Calculated properties

PET-OMAD-S (machine-learned potential) gives Y2CuAu [Fm-3m] a unit cell volume (16 atoms) of 340.8 Å³.
r²SCAN gives ordered Sc$_{0.25}$In$_{0.5}$Al$_{0.25}$N [I4/mmm] a volume of the conventional unit cell of 182.8 Å³ and a number of atoms in the cell of 16.
r²SCAN gives Zn$_{4}$Ir$_{2}$Ca [I4/mmm] a unit-cell volume of 218.7 Å³, a number of atoms in the cell of 14 and a volume per atom of 15.62 Å³.
r²SCAN gives Au$_{3}$Y$_{4}$Sb [I4/mmm] a conventional cell volume of 385.6 Å³ and a number of formula units Z of 2.
HSE06 gives Zn$_{4}$N [Pm$\bar{3}$m] a cell volume of 71.71 Å³ and a number of formula units Z of 1.
r²SCAN predicts that Ti2Zn2InGa [P-6m2] has a volume of the unit cell (6 atoms) of 98.05 Å³.
HSE06 gives Be2Zn3SSe4 [R3m] a unit-cell volume (hexagonal axes, Z = 3) of 601.7 Å³ and a volume per atom of 20.06 Å³.
MACE-MPA-0 (machine-learned potential) gives Pt2B [P4/mmm] a volume of the conventional unit cell (Z = 1) of 39.20 Å³.
r²SCAN predicts that Co$_{4}$MnVSi$_{2}$ [R$\bar{3}$m] has a cell volume (hexagonal axes, 24 atoms) of 265.7 Å³.
r²SCAN predicts that GaScBa$_{2}$O$_{5}$ [Imma] has a cell volume of 549.7 Å³ and a number of formula units Z of 4.
HSE06 predicts that A15 Nb$_{3}$Ge has a unit cell volume of 135.0 Å³ and a number of formula units Z of 2.
r²SCAN gives CsCl-type ZnTi a cell volume (2 atoms) of 30.46 Å³ and a volume per atom of 15.23 Å³.
PET-MAD-S 1.6 (machine-learned potential) gives PdLuSi [P6$_{3}$/mmc] a cell volume V of 108.3 Å³, a number of formula units Z of 2 and a volume per atom of 18.06 Å³.
EAM (force field) predicts that Co$_{4}$Fe$_{3}$ [I4/mmm] has a volume of the unit cell (14 atoms) of 158.5 Å³.
r2SCAN+rVV10 predicts that CuAg$_{2}$PO$_{4}$ [P1] has a unit cell volume (8 atoms) of 99.68 Å³.
SevenNet-0 (machine-learned potential) predicts that Na$_{2}$H$_{3}$CO$_{4}$F [P2$_{1}$/m] has a volume of the conventional unit cell of 228.3 Å³, a number of atoms in the cell of 22 and a volume per atom of 10.38 Å³.
r2SCAN+rVV10 gives AlAg$_{3}$P$_{2}$ [P2$_{1}$] a unit cell volume of 896.6 Å³, a number of formula units Z of 8 and a volume per atom of 18.68 Å³.
r²SCAN gives Al$_{2}$Pt$_{3}$Sr [P6/mmm] a volume of the conventional unit cell of 109.4 Å³, a number of atoms in the cell of 6 and a volume per atom of 18.23 Å³.
r²SCAN predicts that CdAgSr$_{2}$ [Amm2] has a cell volume of 270.0 Å³, a number of formula units Z of 2 and a volume per atom of 33.75 Å³.
PBEsol gives ordered Ta$_{0.5}$Nb$_{0.5}$Au [P4/mmm] a unit cell volume of 67.87 Å³ and a number of atoms in the cell of 4.
PET-OMat-S (machine-learned potential) gives AuK$_{3}$C$_{4}$N$_{4}$ [R3c] a volume of the conventional unit cell (hexagonal axes, Z = 6) of 1502 Å³ and a volume per atom of 20.86 Å³.
MACE-MPA-0 (machine-learned potential) gives PdCo$_{4}$Sc$_{5}$ [P4/mmm] a unit cell volume of 158.0 Å³ and a number of formula units Z of 1.
rVV10 gives CdAg$_{2}$P$_{2}$S$_{6}$ [C2/c] a conventional cell volume (44 atoms) of 977.5 Å³.
r2SCAN+rVV10 gives KSiB$_{5}$ [P4mm] a cell volume (Z = 1) of 86.80 Å³ and a volume per atom of 12.40 Å³.